DFT results

Task: estimate the r2SCAN+rVV10 result for monoclinic YMo2N5 [C2/c, No. 15].
Answer: unit-cell volume (Z = 8) 686.1 Å³

Q: What does r²SCAN give for hexagonal Sc6VTe2 [P-62m, No. 189]?
A: The unit-cell volume is 205.2 Å³ and the number of atoms in the cell is 9.

Q: What does r²SCAN give for tetragonal Ti4Ru5Si [P4/mmm, No. 123]?
A: The unit-cell volume (Z = 1) is 139.8 Å³.

Task: estimate the r²SCAN result for monoclinic ScInSe3 [P2/m, No. 10].
Answer: unit-cell volume 311.6 Å³ and number of atoms in the cell 10

Q: What does PBE give for Cr6PAs3 [Cmc21]?
A: The unit-cell volume is 562.8 Å³ and the number of formula units Z is 4.

Task: estimate the r2SCAN+U+rVV10 result for monoclinic Ni2ZrRuCl12 [P2/c, No. 13].
Answer: unit-cell volume 745.6 Å³ and number of formula units Z 2

Task: estimate the r²SCAN result for tetragonal Sr2Rh3As4 [P4mm, No. 99].
Answer: unit-cell volume (9 atoms) 183.1 Å³

Q: What does LDA give for tetragonal MgGaAlSe4 [I-4, No. 82]?
A: The unit-cell volume (Z = 2) is 339.8 Å³.

Task: estimate the PBEsol result for trigonal Ni2PCl [P3m1, No. 156].
Answer: unit-cell volume (Z = 1) 58.84 Å³ and volume per atom 14.71 Å³

Task: estimate the SCAN result for B2 TiRh.
Answer: unit-cell volume (2 atoms) 29.31 Å³

Q: What does HSEsol give for cubic TiCoSn [F-43m, No. 216]?
A: The unit-cell volume is 206.3 Å³ and the number of atoms in the cell is 12.

Q: What does LDA give for hexagonal NaLiTe2 [P63/mmc, No. 194]?
A: The unit-cell volume is 209.9 Å³ and the number of atoms in the cell is 8.

Task: estimate the r²SCAN result for trigonal Ca2YB2N4Cl [P-3m1, No. 164].
Answer: unit-cell volume 160.7 Å³ and number of atoms in the cell 10

Task: estimate the SevenNet-0 (machine-learned potential) result for ZrSn3O6 [P4/mmm].
Answer: unit-cell volume (10 atoms) 143.5 Å³ and volume per atom 14.35 Å³

Q: What does PBE give for tetragonal TaBi [P4/nmm, No. 129]?
A: The unit-cell volume is 104.1 Å³ and the number of formula units Z is 2.

Task: estimate the r²SCAN result for rhombohedral YPd4Cu2Ga [R-3m, No. 166].
Answer: unit-cell volume (hexagonal axes) 370.1 Å³ and number of formula units Z 3

Task: estimate the r²SCAN result for orthorhombic Sc2Zn3Ge3 [Pmmm, No. 47].
Answer: unit-cell volume (Z = 1) 133.4 Å³

Q: What does r²SCAN give for La4Pd12Ga [Im-3m]?
A: The unit-cell volume (34 atoms) is 636.1 Å³.

Task: estimate the PET-OMat-S (machine-learned potential) result for Hf2ZrMoN4 [P3m1].
Answer: unit-cell volume (8 atoms) 94.17 Å³

Task: estimate the r2SCAN+rVV10 result for monoclinic Sr2(CN2)Cl2 [C2/m, No. 12].
Answer: unit-cell volume (Z = 2) 291.6 Å³

Q: What does MACE-MPA-0 (machine-learned potential) give for trigonal HfZrTiN3 [P3m1, No. 156]?
A: The unit-cell volume is 67.16 Å³ and the number of atoms in the cell is 6.

Task: estimate the PBEsol result for Sc4IrCu2Zn [R-3m].
Answer: unit-cell volume (hexagonal axes, 24 atoms) 403.8 Å³ and volume per atom 16.82 Å³

Q: What does r2SCAN+D3(BJ) give for triclinic C16H12N8Se2 [P-1, No. 2]?
A: The unit-cell volume is 399.0 Å³ and the number of atoms in the cell is 38.

Q: What does LDA give for KCu3S2 [C2/m]?
A: The unit-cell volume (Z = 4) is 393.4 Å³ and the volume per atom is 16.39 Å³.